When SnRuTe (Pmn2<sub>1</sub>) is calculated with r²SCAN, the conventional cell volume is 131.7 Å³, the number of formula units Z is 2 and the volume per atom is 21.95 Å³.
When TaNbW<sub>4</sub> (C2/m) is calculated with GGA-PBEsol, the unit cell volume (12 atoms) is 194.7 Å³ and the volume per atom is 16.22 Å³.
We ran DFT-LDA on RbZnBi (P-6m2) and found that its cell volume (Z = 1) is 99.94 Å³.
We ran r²SCAN on Ta<sub>3</sub>Nb<sub>3</sub>Pt<sub>2</sub> (R32) and found that its cell volume (hexagonal axes, 24 atoms) is 414.1 Å³.
We ran PET-OMat-S (machine-learned potential) on TaPt<sub>2</sub>Al<sub>5</sub> (Fmmm) and found that its cell volume V is 501.0 Å³ and its number of atoms in the cell is 32.
We ran r²SCAN on tetragonal CrB (I41/amd) and found that its volume of the conventional unit cell (Z = 8) is 131.5 Å³.
When LaY<sub>2</sub>RhPd<sub>2</sub>Sn<sub>3</sub> (Amm2) is calculated with MACE-MPA-0 (machine-learned potential), the unit cell volume is 410.7 Å³ and the number of atoms in the cell is 18.
We ran GGA-PBEsol on wurtzite indium antimonide (P6<sub>3</sub>mc) and found that its unit cell volume (Z = 2) is 137.0 Å³.
We ran GGA-PBEsol on CsAlSiO<sub>4</sub> (Pna2<sub>1</sub>) and found that its unit cell volume (28 atoms) is 455.6 Å³.
We ran GGA-PBEsol on Ru2IrAg (Pmmm) and found that its unit cell volume is 57.23 Å³, its number of formula units Z is 1 and its volume per atom is 14.31 Å³.
When CaYMg<sub>2</sub>Au<sub>4</sub> (P4/mmm) is calculated with r²SCAN, the conventional cell volume is 165.2 Å³, the number of atoms in the cell is 8 and the volume per atom is 20.65 Å³.
When NbVIr<sub>6</sub> (P-6m2) is calculated with r²SCAN, the unit cell volume is 114.6 Å³ and the number of formula units Z is 1.
We ran r²SCAN on CsK<sub>2</sub> (P6<sub>3</sub>/mmc) and found that its unit-cell volume is 1112 Å³ and its number of atoms in the cell is 12.
We ran HSE06+D3(BJ) on TaTi<sub>2</sub>S<sub>2</sub>Se<sub>4</sub> (Cm) and found that its unit cell volume (Z = 2) is 350.9 Å³.
We ran r²SCAN on Re5GeB2 (I4/mcm) and found that its volume of the unit cell is 395.5 Å³ and its number of formula units Z is 4.
When Zr5Sn3B (P63/mcm) is calculated with r²SCAN, the unit cell volume is 369.2 Å³, the number of formula units Z is 2 and the volume per atom is 20.51 Å³.